crystal	symmetry	case	functional	remark	result
tetragonal YAgHfSe4	P4_122	-	HSE06	-	E_form -1.48 eV per atom
cubic MnNiRuGa	F-43m	-	r²SCAN	-	local magnetic moment on Mn 3.46 μ_B; local magnetic moment on Ni 0.62 μ_B; local magnetic moment on Ru 0.15 μ_B
orthorhombic La2Au	Pnma	(001) slab, 4.7 Å film	GGA-PBEsol	-	E_surf 0.83 J/m2
tetragonal HfSiO4	I4_1/amd	defect pair of nitrogen incorporated on the oxygen sublattice and yttrium incorporated on the hafnium sublattice (N_O–Y_Hf)	HSE06	N_O–Y_Hf(+4) may not be converged; the host may rearrange around N_O–Y_Hf(+1); the host may rearrange around N_O–Y_Hf(+4)	(4+/+) level relative to the valence band maximum 1.24 eV; (4+/+) level's depth below the conduction band minimum 6.00 eV
CdIn4P4Se	R3m	-	M06-2X	-	computed lowest direct bandgap 3.589 eV
hexagonal Y3PdAl3Si2	P-62m	-	r²SCAN	-	bare Drude plasma energy 3.12 eV; smallest principal Drude plasma energy ħω_p 2.69 eV; lowest plasmon energy 15.14 eV; solar absorptance at zero transmittance 48 %; visible light transmission (VLT) through a 10 nm film 22 %; hyperbolic bandwidth 0.00 eV
cubic InGa3N4	P-43m	-	r2SCAN shifted to the HSE06 gap	-	long-wavelength refractive index 2.35; electronic dielectric constant 5.51; RI at 589 nm 2.59; direct optical absorption onset E_onset at 1 μm⁻¹ 2.16 eV; computed optical absorption onset relative to Eg 0.01 eV; direct optical absorption onset E_onset at 10 μm⁻¹ 3.20 eV
monoclinic CuMgCoF6	C2/c	-	r2SCAN+U and HSE06	-	max. polar LO freq. 594 cm⁻¹
Rh2PtNiAl4	R-3m	+1.5% shear strain between [1-100] and [0001]	MACE-MPA-0 (machine-learned potential)	-	lowest zone-centre optic mode frequency (negative when imaginary) 86.63 cm⁻¹
SrCaZn2F8	I-4	-	r²SCAN	-	per-axis rms displacement of Sr atoms from equilibrium at 0 K 0.041 Å; per-axis rms displacement of Ca atoms from equilibrium at 0 K 0.049 Å; per-axis rms displacement of Zn atoms from equilibrium at 0 K 0.047 Å; per-axis rms displacement of F atoms from equilibrium at 0 K 0.069 Å
tetragonal UFe8Al4	I4/mmm	-	r²SCAN	-	C_abs/V of a small sphere in water (400–700 nm) 15 μm²/μm³; C_abs/V of a small sphere in water (700–1350 nm) 3.8 μm²/μm³
Zr2SnS6	P-3m1	-2.4% biaxial strain in the (0001) plane	r2SCAN+D3(BJ)	-	harmonic average of the effective mass of holes over crystal directions 0.405 m0; energy relative to the unstrained structure 14.75 meV atom⁻¹; direction-averaged in-plane stress σip (positive for tension) -4.421 GPa
monoclinic C10H10F6IN2P	C2/m	-	r2SCAN+D4	doubtful	electron effective mass 2.48 m0
orthorhombic BaMgZnS3	Cmcm	-	r2SCAN + SOC	-	energy separation between the VBM and the split-off band 0.11 eV; spin-splitting energy ΔE (VB) 0.00 meV; spin-splitting parameter α of the valence band 0.00 eV Å; spin splitting ΔCB 0.00 meV; k-linear conduction-band spin-splitting coefficient 0.00 eV Å
tetragonal CaSn2S3	I4/mmm	n-type carriers	r2SCAN + SOC	The undoped crystal's own electrons and holes change the coefficient by 10 μV/K or more up to 10¹⁹ per cm³ at 600 K and up to 10¹⁹ at 900 K, and the second set's often at heavier doping and lower temperature too. Those values, of which some even have their sign reversed, hang on the gap, and on giving electrons and holes the same relaxation time. r2SCAN usually makes a gap too narrow. HSE06 gives these bands a gap of 0.47 eV	peak thermoelectric power factor per relaxation time at 900 K for a thermopower magnitude of 100 μV/K or more 38 ×10¹⁰ W/(m K² s)
monoclinic La2Cu2O5	C2/c	-	r²SCAN	-	effective mass of electrons along the crystallographic b axis 4.1 m0; effective electron mass in the a direction 8.1 m0
monoclinic Na4V2O7	C2/m	-	r²SCAN	-	electron effective mass 5.70 m0
tetragonal TiTaO4	P-42_1m	bands: r2scan, kelvin: 600	r2SCAN+DMFT on the frontier bands at 600 K, paramagnetic	-	Eg (paramagnetic, frontier-band DMFT) 1.5 eV; persistent local magnetic moment (frontier-band DMFT) 1 μ_B
YPd5Si2	Immm	-	r²SCAN	-	C_abs/V of a small sphere in water (400–700 nm) 21 μm²/μm³; C_abs/V of a small sphere in water (700–1350 nm) 4.7 μm²/μm³
chalcopyrite CuInS2	I-42d	holes	HSE06 + SOC	-	maximum PF/τ at 300 K 17 ×10¹⁰ W/(m K² s); maximum PF/τ at 600 K 45 ×10¹⁰ W/(m K² s); maximum PF/τ at 900 K 73 ×10¹⁰ W/(m K² s)
tetragonal Ta2Ge	I4/mcm	-	r²SCAN	-	temperature coefficient of resistivity at 300 K 0.35 % per K; resistivity ρ at T = 77 K 11 uOhm cm; 8 nm wire resistivity at 300 K along the best of three axes 52 uOhm cm; current-weighted carrier mean free path ℓ (300 K) 3.0 nm; Drude momentum relaxation time at 300 K 6.1 fs; Wiedemann–Franz estimate of κe at T = 300 K 13 W m⁻¹ K⁻¹
trigonal RbNaTcBr6	P-31c	-	r2SCAN+rVV10	-	main component Vzz of the EFG tensor at Rb -1.26 ×10²¹ V/m²; asymmetry parameter η of the Rb EFG tensor 0.00; magnitude of the Rb quadrupole coupling constant 4.06 MHz; highest Rb NQR frequency 2.03 MHz; main component Vzz of the EFG tensor at Na 0.32 ×10²¹ V/m²; asymmetry parameter η of the Na EFG tensor 0.01
trigonal Pt2RhTe6	P-31m	-	r2SCAN+rVV10	-	ε″ (interband, 0.5 eV) 13; ε″ (interband, 0.75 eV) 32; ε″ (interband, 1 eV) 37; ε″ (interband, 1.25 eV) 32; ε″ (interband, 1.5 eV) 31; ε″ (interband, 2 eV) 26
rhombohedral La2Rh3Ir	R-3m	(0001) slab, outermost layer half a plane of Ir, subsurface La	r²SCAN	-	azimuthally averaged tensile surface stress 2.6 N/m
hexagonal CaZnOS	P6_3mc	-	r2SCAN shifted to the HSE06 gap	-	direct optical absorption onset E_onset at 1 μm⁻¹ 4.07 eV; computed optical absorption onset relative to Eg 0.03 eV; direct optical absorption onset E_onset at 10 μm⁻¹ 4.87 eV; α at 589 nm (direct transitions only) 0.00 per μm; ideal PCE at 0.5 μm absorber thickness (direct transitions only) 0.0 %
trigonal K6OSe2	P-3m1	+1.5% shear strain between [1-100] and [0001]	r²SCAN	-	computed lowest direct bandgap 2.110 eV
ScRu2Ge2	Pbcm	-	r²SCAN	-	crystal density 8.34 g/cm³; decomposition energy (negative if stable) 11 meV atom⁻¹; cohesive energy of the solid 5.48 eV per atom; total DOS at the Fermi energy 0.11 per eV per atom
monoclinic MgHg2STe2	Cm	-	GGA-PBEsol	-	E_form -0.41 eV per atom
monoclinic SrCuAs2O7	P2_1/c	-	r²SCAN	-	E above hull 0.0 meV atom⁻¹; cohesive energy of the solid 4.57 eV per atom; crystal density 4.60 g/cm³
monoclinic Ba19In9N9	C2/m	(100) slab, outermost layer Ba, subsurface In	r2SCAN+rVV10	-	work function Φ 2.92 eV
orthorhombic Zr5Rh6Zn	Immm	-	r²SCAN	-	CIELAB lightness L* 70; a* coordinate in CIELAB color space 1; b* (CIELAB color) -1; C* 2
trigonal ZrSnSi2Se6	P312	-	HSE06	-	computed direct band gap 1.64 eV